First-principles data

Calculations on CuPt4Ni (space group P4/mmm, no. 123) with r2SCAN yield an E_hull of 16 meV/atom, a cohesion energy of 5.34 eV atom⁻¹, a DOS at the Fermi level of 0.67 per eV per atom, a band value of the electronic specific heat coefficient of 9.42 mJ/(mol K²), a theoretical density of 17.89 g/cm^3 and an E_form (SOC) of -0.112 eV atom⁻¹.
With r2SCAN, we obtain for Sn3AlPd4La2 (space group P-4m2, no. 115) an E_hull of 35 meV/atom, a cohesion energy of 4.64 eV atom⁻¹, a DOS at the Fermi level of 0.58 per eV per atom, a band value of the electronic specific heat coefficient of 13.6 mJ/(mol K²), a theoretical density of 8.20 g/cm^3 and an E_form (SOC) of -0.874 eV atom⁻¹.
Calculations on ordered Hf0.5Zr4.5Zn (space group P4/mmm, no. 123) with r2SCAN yield an E_hull of 58 meV/atom, a cohesion energy of 5.10 eV atom⁻¹, a DOS at the Fermi level of 0.97 per eV per atom, a band value of the electronic specific heat coefficient of 13.68 mJ/(mol K²), a theoretical density of 7.30 g/cm^3 and an E_form (SOC) of -0.058 eV atom⁻¹.
Calculations on IrMg8 (space group I4/mmm, no. 139) with r2SCAN yield an E_hull of 91 meV/atom, a cohesion energy of 2.41 eV atom⁻¹, a DOS at the Fermi level of 0.33 per eV per atom, a band value of the electronic specific heat coefficient of 6.93 mJ/(mol K²), a theoretical density of 3.58 g/cm^3 and an E_form (SOC) of -0.088 eV atom⁻¹.
With r2SCAN, we obtain for ZnY2Si2 (space group P4/mbm, no. 127) an E_hull of 69 meV/atom, a cohesion energy of 4.54 eV atom⁻¹, a DOS at the Fermi level of 0.27 per eV per atom, a band value of the electronic specific heat coefficient of 3.15 mJ/(mol K²) and a theoretical density of 4.90 g/cm^3.
With r2SCAN, we obtain for TaPd5Ag2 (space group I4/mmm) an E_hull of 0.0 meV/atom, a cohesion energy of 4.58 eV atom⁻¹, a DOS at the Fermi level of 0.34 per eV per atom, a band value of the electronic specific heat coefficient of 6.48 mJ/(mol K²), a theoretical density of 12.32 g/cm^3 and an E_form (SOC) of -0.309 eV atom⁻¹.
Calculations on SnCuPt3 (space group C2/c, no. 15) with r2SCAN yield an E_hull of 56 meV/atom, a cohesion energy of 5.14 eV atom⁻¹, a DOS at the Fermi level of 0.39 per eV per atom, a band value of the electronic specific heat coefficient of 4.55 mJ/(mol K²), a theoretical density of 16.38 g/cm^3 and an E_form (SOC) of -0.266 eV atom⁻¹.
With r2SCAN, we obtain for Au3Rh2Y3 (space group P-62m, no. 189) an E_hull of 0.0 meV/atom, a cohesion energy of 5.07 eV atom⁻¹, a DOS at the Fermi level of 0.45 per eV per atom, a band value of the electronic specific heat coefficient of 8.48 mJ/(mol K²), a theoretical density of 10.68 g/cm^3 and an E_form (SOC) of -0.889 eV atom⁻¹.